compound; symmetry; method; result
B2Ru2Y; Fddd, orthorhombic; DFT (r2SCAN); "single-crystal elastic constant C11 267 GPa; single-crystal elastic constant C12 155 GPa; single-crystal elastic constant C13 177 GPa; single-crystal elastic constant C22 333 GPa; single-crystal elastic constant C23 104 GPa; single-crystal elastic constant C33 259 GPa"
C13H15Cl2NO2; P-1, triclinic; r²SCAN+rVV10; "single-crystal elastic constant C11 17.3 GPa; single-crystal elastic constant C12 8.8 GPa; single-crystal elastic constant C13 13.3 GPa; single-crystal elastic constant C22 24.9 GPa; single-crystal elastic constant C23 11.6 GPa; single-crystal elastic constant C33 24.2 GPa"
Sr2Cu2ZnO2Se2; I4/mmm; DFT (r2SCAN); "single-crystal elastic constant C11 165 GPa; single-crystal elastic constant C12 72.4 GPa; single-crystal elastic constant C13 47.9 GPa; single-crystal elastic constant C33 98.4 GPa; single-crystal elastic constant C44 28.9 GPa; single-crystal elastic constant C66 56.1 GPa"
Sr2Bi2O5; P21/m; DFT (r2SCAN); single-crystal elastic constant C46 1.1 GPa